{"compound": "gallium(III) nitride (GaN)", "system": "V_Ga–Fᵢ pair", "method": "DFT-HSE06", "remark": "v_Ga–F_i can rearrange into a lower defect; another spin is within 0.1 eV", "net spin moment (charge +1) [μB]": 1}
{"compound": "4H-silicon carbide", "system": "As_Si–Cᵢ pair", "method": "DFT-HSE06", "remark": "another spin is within 0.1 eV", "net spin moment (charge +1) [μB]": 2}
{"compound": "silicon (Si)", "system": "P_Si–Cᵢ pair", "method": "DFT-HSE06", "net spin moment (charge +1) [μB]": 0, "net spin moment (charge 0) [μB]": 1, "net spin moment (charge -1) [μB]": 0}
{"compound": "aluminum nitride (AlN)", "system": "Li_Al–Li_Al pair", "method": "DFT-HSE06", "remark": "Li_Al–Li_Al(-4) may not be converged; Li_Al–Li_Al can rearrange into a lower defect", "net spin moment (charge -4) [μB]": 0}
{"compound": "alpha-aluminium oxide", "space_group": "#167", "system": "C_Al–Mg_Al pair", "method": "DFT-HSE06", "net spin moment (charge +2) [μB]": 2, "net spin moment (charge +1) [μB]": 1, "net spin moment (charge 0) [μB]": 0, "net spin moment (charge -1) [μB]": 1, "net spin moment (charge -2) [μB]": 0}
{"compound": "β-gallia", "system": "Be_Ga–Ti_Ga pair", "method": "DFT-HSE06", "net spin moment (charge +1) [μB]": 1, "net spin moment (charge 0) [μB]": 0, "net spin moment (charge -1) [μB]": 1}
{"compound": "HZO (HfZrO₄)", "space_group": "#7", "system": "Al_Hf–Si_Hf pair, long-range-ordered alloy", "method": "DFT-HSE06", "remark": "the host may rearrange around Al_Hf–Si_Hf(+1)", "net spin moment (charge +1) [μB]": 2}
{"compound": "monoclinic zirconium oxide", "space_group": "#14", "system": "N_O–N_O pair", "method": "DFT-HSE06", "net spin moment (charge +4) [μB]": 0, "net spin moment (charge +3) [μB]": 1, "net spin moment (charge +1) [μB]": 1, "net spin moment (charge -2) [μB]": 0}